Calculated properties

r2SCAN meta-GGA predicts that barium pyroarsenate (P-1, No. 2) has an energy above the convex hull of 0.0 meV atom⁻¹, a cohesion energy of 4.98 eV atom⁻¹ and a theoretical density of 4.87 g cm⁻³.
r2SCAN meta-GGA predicts that Rb2Pb2C3O9 (I213, No. 199) has a cell volume per atom of 15 Å³/atom.
r2SCAN meta-GGA predicts that Al2NbTi3 (P-3m1, No. 164) has a cell volume per atom of 17 Å³/atom.
r2SCAN meta-GGA gives GaAuV6 (Pm-3, No. 200) a total DOS at the Fermi energy calculated with SOC of 1.13 per eV per atom.
r2SCAN meta-GGA gives Ba3Sr2Au2 (C2/m) a maximum ρλ over the transport axes of 52.2 ×10⁻¹⁶ Ω m² and a spin polarisation of the current of 21 %.
HSE06+SOC gives electrons in the conduction band of calcium dioxide (C2/c, No. 15) a thermopower at 900 K for a doping level of 1e+18 cm⁻³ of -776 uV/K, a thermopower at 900 K for a doping level of 1e+19 cm⁻³ of -578 uV/K, a thermopower at 900 K for a doping level of 1e+20 cm⁻³ of -380 uV/K and a thermopower at 900 K for a doping level of 1e+21 cm⁻³ of -188 uV/K.
r2SCAN meta-GGA gives Hf8ON2 (C2/m, No. 12) a magnetic moment per atom of 0.0 μB/atom.
r2SCAN meta-GGA gives PdNi3Y2Si4 (P-4m2, No. 115) an ε1 at 633 nm of -1.8 and an ε2 at 633 nm of 13.